Simulation summary

Q: What does r2SCAN+U give for Na2CeVO4 in P2/m?
A: The electron density of states mass is 18 m_e, the effective density of conduction states at 300 K is 1.9e+21 per cm³, the distance to the next conduction band of its spin is 0.03 eV, the hole mass is 12 m_e, the hole density of states mass is 9.6 m_e and the effective density of valence states at 300 K is 7.4e+20 per cm³.

Task: estimate the r2SCAN+rVV10 result for C₁₂H₁₆N₂ in P2₁/c, no. 14.
Answer: electron density of states mass 12 m_e, effective density of conduction states at 300 K 1.1e+21 per cm³, distance to the next conduction band 0.00 eV, hole mass 3.5 m_e, hole density of states mass 4.5 m_e and effective density of valence states at 300 K 2.4e+20 per cm³

Task: estimate the r2SCAN result for RbAgAc₂F₈ in Pmmm, no. 47.
Answer: electron density of states mass 0.64 m_e, effective density of conduction states at 300 K 1.3e+19 per cm³, distance to the next conduction band 2.12 eV, hole mass 21 m_e, hole density of states mass 28 m_e and effective density of valence states at 300 K 3.7e+21 per cm³

Task: estimate the r2SCAN result for GdSiO3(OH) in P21/c.
Answer: electron density of states mass 49 m_e, effective density of conduction states at 300 K 8.7e+21 per cm³, distance to the next conduction band of its spin 0.00 eV, hole mass 2.5 m_e, hole density of states mass 6.1 m_e and effective density of valence states at 300 K 3.8e+20 per cm³